DFT results

We ran r²SCAN+rVV10 on amorphous Al45Si30Y25 oxide (remark: a learned potential made the glass; this method failed its lab check; its conductivities tend to be low) and found that its k_AF (T = 100 K) is 0.447 W/m-K, its k_AF (T = 150 K) is 0.638 W/m-K, its k_AF (T = 200 K) is 0.775 W/m-K, its k_AF (T = 250 K) is 0.872 W/m-K, its k_AF (T = 400 K) is 1.04 W/m-K and its k_AF (T = 500 K) is 1.09 W/m-K. When glassy BC (atomic ratio B:C = 39:61, 3.122 g/cm3) is calculated with r²SCAN+rVV10 (remark: a learned potential made the glass; the glass is under strong stress; this method failed its lab check; its conductivities tend to be low), the k_AF (T = 600 K) is 3.18 W/m-K. We ran r²SCAN+rVV10 on glassy La₂₈.₈Al₁₁.₂O₆₀ (remark: a learned potential made the glass; this method failed its lab check; its conductivities tend to be low) and found that its k_AF (T = 100 K) is 0.413 W/m-K, its k_AF (T = 150 K) is 0.547 W/m-K, its k_AF (T = 200 K) is 0.634 W/m-K, its k_AF (T = 250 K) is 0.692 W/m-K, its k_AF (T = 400 K) is 0.775 W/m-K and its k_AF (T = 500 K) is 0.800 W/m-K. When glassy Ta–Mg–Al–O (23.5 at.% Ta, 6 at.% Mg, 2.2 at.% Al and 68.2 at.% O) is calculated with r²SCAN+rVV10 (remark: a learned potential made the glass; this method failed its lab check; its conductivities tend to be low), the k_AF (T = 600 K) is 0.865 W/m-K. We ran r²SCAN+rVV10 on amorphous Al62Si28Zr10 oxide (remark: a learned potential made the glass; this method failed its lab check; its conductivities tend to be low) and found that its k_AF (T = 100 K) is 0.472 W/m-K, its k_AF (T = 150 K) is 0.711 W/m-K, its k_AF (T = 200 K) is 0.890 W/m-K, its k_AF (T = 250 K) is 1.02 W/m-K, its k_AF (T = 400 K) is 1.24 W/m-K and its k_AF (T = 500 K) is 1.32 W/m-K. We ran r²SCAN+rVV10 on glassy SiCN:H (49 at.% Si, 12 at.% C, 15 at.% N and 24 at.% H, 2.322 g/cm3) (remark: a learned potential made the glass; this method failed its lab check; its conductivities tend to be low) and found that its k_AF (T = 600 K) is 0.818 W/m-K. We ran r²SCAN+rVV10 on glassy Zr–Hf–Ti–Lu–O (15.7 at.% Zr, 8.2 at.% Hf, 5.5 at.% Ti, 4.8 at.% Lu and 65.9 at.% O) (remark: a learned potential made the glass; this method failed its lab check; its conductivities tend to be low) and found that its k_AF (T = 600 K) is 1.06 W/m-K. We ran r²SCAN+rVV10 on glassy Hf–Y–Al–O (19.8 at.% Hf, 13 at.% Y, 3.2 at.% Al and 64 at.% O) (remark: a learned potential made the glass; this method failed its lab check; its conductivities tend to be low) and found that its k_AF (T = 100 K) is 0.420 W/m-K, its k_AF (T = 150 K) is 0.581 W/m-K, its k_AF (T = 200 K) is 0.699 W/m-K, its k_AF (T = 250 K) is 0.784 W/m-K, its k_AF (T = 400 K) is 0.916 W/m-K and its k_AF (T = 500 K) is 0.957 W/m-K. When glassy Sn–Al–In–O (26.1 at.% Sn, 5.9 at.% Al, 2.8 at.% In and 65.2 at.% O) is calculated with r²SCAN+rVV10 (remark: a learned potential made the glass; this method failed its lab check; its conductivities tend to be low), the k_AF (T = 100 K) is 0.413 W/m-K, the k_AF (T = 150 K) is 0.560 W/m-K, the k_AF (T = 200 K) is 0.666 W/m-K, the k_AF (T = 250 K) is 0.742 W/m-K, the k_AF (T = 400 K) is 0.865 W/m-K and the k_AF (T = 500 K) is 0.903 W/m-K. We ran r²SCAN+rVV10 on amorphous La44Ta31Al25 oxide (remark: a learned potential made the glass; this method failed its lab check; its conductivities tend to be low) and found that its k_AF (T = 100 K) is 0.364 W/m-K, its k_AF (T = 150 K) is 0.492 W/m-K, its k_AF (T = 200 K) is 0.587 W/m-K, its k_AF (T = 250 K) is 0.654 W/m-K, its k_AF (T = 400 K) is 0.765 W/m-K and its k_AF (T = 500 K) is 0.800 W/m-K. We ran r²SCAN+rVV10 on glassy Hf–Al–Ti–O (13.8 at.% Hf, 12.8 at.% Al, 8.9 at.% Ti and 64.5 at.% O) (remark: a learned potential made the glass; this method failed its lab check; its conductivities tend to be low) and found that its k_AF (T = 100 K) is 0.404 W/m-K, its k_AF (T = 150 K) is 0.608 W/m-K, its k_AF (T = 200 K) is 0.770 W/m-K, its k_AF (T = 250 K) is 0.891 W/m-K, its k_AF (T = 400 K) is 1.10 W/m-K and its k_AF (T = 500 K) is 1.16 W/m-K. When glassy SiBOH (atomic ratio Si:B:O:H = 22:56:8:14, 1.694 g/cm3) is calculated with r²SCAN+rVV10 (remark: a learned potential made the glass; this method failed its lab check; its conductivities tend to be low), the k_AF (T = 600 K) is 0.578 W/m-K.